PtRb<sub>2</sub>I<sub>2</sub>Cl<sub>4</sub> in I4/mmm, tetragonal by r²SCAN+rVV10 -> m<sub>e</sub>* in the ab plane 0.83 m_0, electron mass parallel to the c-axis 0.16 m_0
orthorhombic heptachromium tricarbide, (112) surface plane, spin-unpolarized by DFT (PBEsol) -> vacuum work function 4.1 eV
Cs<sub>5</sub>AsP<sub>4</sub>Se<sub>12</sub> in P4<sub>2</sub>/m, tetragonal by r²SCAN+rVV10 -> mean Cs Bader volume 38.4 Å³, mean As Bader volume 17.4 Å³, mean P Bader volume 14.7 Å³, mean Se Bader volume 36.6 Å³
Ca2Cu3Ga4 in Fmmm by r2SCAN meta-GGA -> mean Ca Bader volume 13.8 Å³, mean Cu Bader volume 16.8 Å³, mean Ga Bader volume 20.7 Å³
NH4BC4N4 in I41/a by r²SCAN+rVV10 -> zz component of the C electric-field-gradient tensor in its principal axis system -4.90 ×10²¹ V/m², C quadrupolar asymmetry parameter η<sub>Q</sub> 0.04, zz component of the H electric-field-gradient tensor in its principal axis system 2.91 ×10²¹ V/m², H quadrupolar asymmetry parameter η<sub>Q</sub> 0.00, modulus of the hydrogen nuclear quadrupole coupling e²Qq/h 0.201 MHz, highest NQR transition frequency for H 0.151 MHz
HgMgS<sub>2</sub> in R3m, rhombohedral by r2SCAN meta-GGA -> shortest Mg–S bond length 2.45 Å, shortest Hg–S bond length 2.55 Å
2H-calcium digermanide by r2SCAN meta-GGA -> shear modulus 39 GPa, Young's modulus 96 GPa
CsNaPH in P3m1, at 2 GPa by r2SCAN meta-GGA -> lowest optical-branch frequency at the BZ center (negative for an imaginary mode) 102.3 cm⁻¹, mean clamped-ion dielectric constant 4.325, polarization-averaged long-wavelength refractive index 2.080